Simulation summary

hexagonal Ba2Ge5Si3O18 (space group No. 174)
functional: r²SCAN
B/G: 2.06
longitudinal wave speed c_L: 6.83 km/s
transverse acoustic velocity: 3.71 km/s
Debye velocity: 4.14 km/s
Debye temp.: 517 K
minimum lattice thermal conductivity κ_min: 1.4 W/(m·K)

orthorhombic Sr2Cu3O5 (space group No. 65)
functional: r²SCAN
B/G: 1.99
longitudinal wave speed c_L: 5.86 km/s
transverse acoustic velocity: 3.21 km/s
Debye velocity: 3.58 km/s
Debye temp.: 452 K
minimum lattice thermal conductivity κ_min: 1.2 W/(m·K)

monoclinic MgSbS2Cl (space group No. 12)
functional: r2SCAN+rVV10
B/G: 1.50
longitudinal wave speed c_L: 4.52 km/s
transverse acoustic velocity: 2.68 km/s
Debye velocity: 2.97 km/s
Debye temp.: 314 K
minimum lattice thermal conductivity κ_min: 0.69 W/(m·K)

monoclinic La6SbAs3Se2 (space group No. 12)
functional: r2SCAN+rVV10
remark: metallic, and in good metals electrons carry most of the heat
B/G: 1.72
longitudinal wave speed c_L: 4.48 km/s
transverse acoustic velocity: 2.57 km/s
Debye velocity: 2.85 km/s
Debye temp.: 273 K
minimum lattice thermal conductivity κ_min: 0.56 W/(m·K)

monoclinic KNdPdO3 (space group No. 12)
functional: r²SCAN
B/G: 1.78
longitudinal wave speed c_L: 4.91 km/s
transverse acoustic velocity: 2.78 km/s
Debye velocity: 3.10 km/s
Debye temp.: 369 K
minimum lattice thermal conductivity κ_min: 0.93 W/(m·K)

MnFe3 (space group P63/mmc)
functional: r²SCAN
remark: metallic, and in good metals electrons carry most of the heat
B/G: 2.73
longitudinal wave speed c_L: 5.22 km/s
transverse acoustic velocity: 2.59 km/s
Debye velocity: 2.90 km/s
Debye temp.: 378 K
minimum lattice thermal conductivity κ_min: 1.1 W/(m·K)

tetragonal La2IrPtZn (space group No. 129)
functional: r²SCAN
remark: metallic, and in good metals electrons carry most of the heat
B/G: 3.07
longitudinal wave speed c_L: 3.28 km/s
transverse acoustic velocity: 1.56 km/s
Debye velocity: 1.76 km/s
Debye temp.: 182 K
minimum lattice thermal conductivity κ_min: 0.43 W/(m·K)

orthorhombic Cs2Pd3S4 (space group No. 69)
functional: r2SCAN+rVV10
B/G: 2.21
longitudinal wave speed c_L: 3.06 km/s
transverse acoustic velocity: 1.62 km/s
Debye velocity: 1.81 km/s
Debye temp.: 182 K
minimum lattice thermal conductivity κ_min: 0.40 W/(m·K)

monoclinic C3H5N5O (space group No. 14)
functional: r2SCAN+rVV10
B/G: 2.16
longitudinal wave speed c_L: 4.73 km/s
transverse acoustic velocity: 2.53 km/s
Debye velocity: 2.83 km/s
Debye temp.: 405 K
minimum lattice thermal conductivity κ_min: 1.3 W/(m·K)

monoclinic C8H12CaN2O8 (space group No. 14)
functional: r2SCAN+rVV10
B/G: 2.11
longitudinal wave speed c_L: 5.37 km/s
transverse acoustic velocity: 2.89 km/s
Debye velocity: 3.23 km/s
Debye temp.: 467 K
minimum lattice thermal conductivity κ_min: 1.5 W/(m·K)

beta-NiUO4
functional: r2SCAN+U
B/G: 1.89
longitudinal wave speed c_L: 5.00 km/s
transverse acoustic velocity: 2.78 km/s
Debye velocity: 3.10 km/s
Debye temp.: 402 K
minimum lattice thermal conductivity κ_min: 1.1 W/(m·K)

cubic ErPdSb (space group No. 216)
functional: r²SCAN
B/G: 2.01
longitudinal wave speed c_L: 4.19 km/s
transverse acoustic velocity: 2.29 km/s
Debye velocity: 2.56 km/s
Debye temp.: 267 K
minimum lattice thermal conductivity κ_min: 0.60 W/(m·K)

tetragonal Nb5Mo4 (space group No. 139)
functional: r²SCAN
remark: metallic, and in good metals electrons carry most of the heat
B/G: 2.71
longitudinal wave speed c_L: 5.90 km/s
transverse acoustic velocity: 2.93 km/s
Debye velocity: 3.29 km/s
Debye temp.: 382 K
minimum lattice thermal conductivity κ_min: 1.0 W/(m·K)

orthorhombic Y2Cr3O12 (space group No. 70)
functional: r²SCAN
B/G: 2.40
longitudinal wave speed c_L: 5.61 km/s
transverse acoustic velocity: 2.90 km/s
Debye velocity: 3.25 km/s
Debye temp.: 402 K
minimum lattice thermal conductivity κ_min: 1.1 W/(m·K)

Sr2HoNbO6 (space group P21/c)
functional: r²SCAN
B/G: 1.88
longitudinal wave speed c_L: 6.41 km/s
transverse acoustic velocity: 3.58 km/s
Debye velocity: 3.98 km/s
Debye temp.: 492 K
minimum lattice thermal conductivity κ_min: 1.3 W/(m·K)

orthorhombic La3Ge5 (space group No. 43)
functional: r²SCAN
remark: metallic, and in good metals electrons carry most of the heat
B/G: 1.71
longitudinal wave speed c_L: 4.37 km/s
transverse acoustic velocity: 2.50 km/s
Debye velocity: 2.78 km/s
Debye temp.: 283 K
minimum lattice thermal conductivity κ_min: 0.61 W/(m·K)

rhombohedral Ni2ZrSnO6 (space group No. 146)
functional: r2SCAN+U
B/G: 2.23
longitudinal wave speed c_L: 6.96 km/s
transverse acoustic velocity: 3.69 km/s
Debye velocity: 4.12 km/s
Debye temp.: 548 K
minimum lattice thermal conductivity κ_min: 1.6 W/(m·K)

rhombohedral La8P3NTe4 (space group No. 166)
functional: r2SCAN+rVV10
remark: metallic, and in good metals electrons carry most of the heat
B/G: 1.79
longitudinal wave speed c_L: 4.52 km/s
transverse acoustic velocity: 2.55 km/s
Debye velocity: 2.84 km/s
Debye temp.: 275 K
minimum lattice thermal conductivity κ_min: 0.56 W/(m·K)

trigonal BaSr2O3 (space group No. 164)
functional: r²SCAN
B/G: 1.72
longitudinal wave speed c_L: 5.33 km/s
transverse acoustic velocity: 3.05 km/s
Debye velocity: 3.38 km/s
Debye temp.: 381 K
minimum lattice thermal conductivity κ_min: 0.91 W/(m·K)

orthorhombic CsGdSiS4 (space group No. 19)
functional: r2SCAN+rVV10
B/G: 1.86
longitudinal wave speed c_L: 3.44 km/s
transverse acoustic velocity: 1.93 km/s
Debye velocity: 2.15 km/s
Debye temp.: 214 K
minimum lattice thermal conductivity κ_min: 0.45 W/(m·K)

tetragonal BaCa3Mg4 (space group No. 123)
functional: r²SCAN
remark: metallic, and in good metals electrons carry most of the heat
B/G: 1.77
longitudinal wave speed c_L: 4.27 km/s
transverse acoustic velocity: 2.42 km/s
Debye velocity: 2.70 km/s
Debye temp.: 248 K
minimum lattice thermal conductivity κ_min: 0.48 W/(m·K)

monoclinic CsSbCl4 (space group No. 12)
functional: r2SCAN+rVV10
B/G: 2.05
longitudinal wave speed c_L: 2.75 km/s
transverse acoustic velocity: 1.49 km/s
Debye velocity: 1.67 km/s
Debye temp.: 159 K
minimum lattice thermal conductivity κ_min: 0.33 W/(m·K)

tetragonal SrMnPF (space group No. 129)
functional: r²SCAN
B/G: 1.56
longitudinal wave speed c_L: 5.15 km/s
transverse acoustic velocity: 3.03 km/s
Debye velocity: 3.36 km/s
Debye temp.: 380 K
minimum lattice thermal conductivity κ_min: 0.90 W/(m·K)

cubic Mg2Sn
functional: r²SCAN
B/G: 1.26
longitudinal wave speed c_L: 5.13 km/s
transverse acoustic velocity: 3.18 km/s
Debye velocity: 3.51 km/s
Debye temp.: 354 K
minimum lattice thermal conductivity κ_min: 0.73 W/(m·K)
expt.: Debye temperature = 240 K (300 K)